DFT results

Compound & Theory & Remark & Result \\
\hline
glassy Se0.4Te0.31Si0.29 & r2SCAN+rVV10 & a learned potential made the glass & harmonic specific heat at 500 K 0.303 J g⁻¹ K⁻¹; harmonic specific heat at 600 K 0.306 J g⁻¹ K⁻¹ \\
glassy Ta0.79La0.14Al0.07O2.29 & r2SCAN+rVV10 & a learned potential made the glass & harmonic specific heat at 500 K 0.360 J g⁻¹ K⁻¹; harmonic specific heat at 600 K 0.373 J g⁻¹ K⁻¹ \\
glassy GaInZnOx (Ga:In:Zn = 45:45:10) & r2SCAN+rVV10 & a learned potential made the glass & harmonic specific heat at 100 K 0.184 J g⁻¹ K⁻¹; harmonic specific heat at 150 K 0.269 J g⁻¹ K⁻¹; harmonic specific heat at 200 K 0.335 J g⁻¹ K⁻¹; harmonic specific heat at 250 K 0.383 J g⁻¹ K⁻¹; harmonic specific heat at 300 K 0.418 J g⁻¹ K⁻¹; harmonic specific heat at 400 K 0.463 J g⁻¹ K⁻¹ \\
amorphous Ge21In15Te64 & r2SCAN+rVV10 & a learned potential made the glass & harmonic specific heat at 500 K 0.216 J g⁻¹ K⁻¹; harmonic specific heat at 600 K 0.217 J g⁻¹ K⁻¹ \\
amorphous SiTe & r2SCAN+rVV10 & a learned potential made the glass & harmonic specific heat at 500 K 0.307 J g⁻¹ K⁻¹; harmonic specific heat at 600 K 0.311 J g⁻¹ K⁻¹ \\
amorphous Fe55B32W13 & r²SCAN & a learned potential made the glass & harmonic specific heat at 100 K 0.170 J g⁻¹ K⁻¹; harmonic specific heat at 150 K 0.245 J g⁻¹ K⁻¹; harmonic specific heat at 200 K 0.295 J g⁻¹ K⁻¹; harmonic specific heat at 250 K 0.329 J g⁻¹ K⁻¹; harmonic specific heat at 300 K 0.353 J g⁻¹ K⁻¹; harmonic specific heat at 400 K 0.382 J g⁻¹ K⁻¹ \\
glassy Se0.53As0.31Ge0.16 & r2SCAN+rVV10 & a learned potential made the glass & harmonic specific heat at 500 K 0.319 J g⁻¹ K⁻¹; harmonic specific heat at 600 K 0.321 J g⁻¹ K⁻¹ \\
amorphous Ti59Al18Zr18Si5 oxide & r2SCAN+rVV10 & a learned potential made the glass & harmonic specific heat at 100 K 0.219 J g⁻¹ K⁻¹; harmonic specific heat at 150 K 0.360 J g⁻¹ K⁻¹; harmonic specific heat at 200 K 0.475 J g⁻¹ K⁻¹; harmonic specific heat at 250 K 0.564 J g⁻¹ K⁻¹; harmonic specific heat at 300 K 0.631 J g⁻¹ K⁻¹; harmonic specific heat at 400 K 0.720 J g⁻¹ K⁻¹ \\
amorphous Zn55Ga28Zr17 oxide & r2SCAN+rVV10 & a learned potential made the glass & harmonic specific heat at 100 K 0.219 J g⁻¹ K⁻¹; harmonic specific heat at 150 K 0.318 J g⁻¹ K⁻¹; harmonic specific heat at 200 K 0.393 J g⁻¹ K⁻¹; harmonic specific heat at 250 K 0.448 J g⁻¹ K⁻¹; harmonic specific heat at 300 K 0.488 J g⁻¹ K⁻¹; harmonic specific heat at 400 K 0.538 J g⁻¹ K⁻¹ \\
glassy silicon aluminum oxynitride (Si0.84Al0.16O0.608N0.875) & r2SCAN+rVV10 & a learned potential made the glass & harmonic specific heat at 500 K 0.966 J g⁻¹ K⁻¹; harmonic specific heat at 600 K 1.03 J g⁻¹ K⁻¹ \\
glassy As-Te-Se (40 at.% Te and 10 at.% Se, balance As) & r2SCAN+rVV10 & a learned potential made the glass & harmonic specific heat at 500 K 0.255 J g⁻¹ K⁻¹; harmonic specific heat at 600 K 0.256 J g⁻¹ K⁻¹ \\
amorphous Fe51Ge49 & r²SCAN & a learned potential made the glass; some cells are partly ordered & harmonic specific heat at 100 K 0.244 J g⁻¹ K⁻¹; harmonic specific heat at 150 K 0.308 J g⁻¹ K⁻¹; harmonic specific heat at 200 K 0.339 J g⁻¹ K⁻¹; harmonic specific heat at 250 K 0.356 J g⁻¹ K⁻¹; harmonic specific heat at 300 K 0.365 J g⁻¹ K⁻¹; harmonic specific heat at 400 K 0.376 J g⁻¹ K⁻¹ \\